Simulation summary

formula; space group; theory; bulk modulus B0 [GPa]; observed
orthorhombic rubidium tetracyanoplatinate (Rb2Pt(CN)4); Imma; DFT-r2SCAN; 19; -
hexagonal Ag3Pd2La; P6/mmm; DFT-r2SCAN; 105; -
monoclinic Rh4Si3As; Pm; DFT-r2SCAN; 198; -
tetragonal Zn3GaCu2; P-4m2; DFT-PBEsol; 94; -
monoclinic Ca6Si2SO; C2/m; DFT-r2SCAN; 51; -
orthorhombic FeY4Ge8; Pmm2; DFT-r2SCAN; 79; -
tetragonal SnAgPd2; P4/mmm; DFT-PBEsol; 152; -
monoclinic Co2Sr3O6; C2/m; r²SCAN+U; 115; -
Cu2WSe4; I-42m; r²SCAN+rVV10; 29; -
rhombohedral ordered Zn0.8Hg0.2Te; R3m; MACE-MPA-0 (machine-learned potential); 43; -
orthorhombic Hf3B4; Immm; DFT-PBEsol; 221; -
La4CoSn2; I4/mmm; DFT-r2SCAN; 53; -
orthorhombic GaCa2Ba; Cmcm; DFT-r2SCAN; 21; -
hexagonal Zr2Pa; P-6m2; r²SCAN+rVV10; 94; -
tetragonal AlCu2Pt2; I4/mmm; PET-OMat-S (machine-learned potential); 172; -
tetragonal sulfur (S); I4/mmm; rev-vdW-DF2; 28; S (orthorhombic, Fddd): bulk modulus 7.7 GPa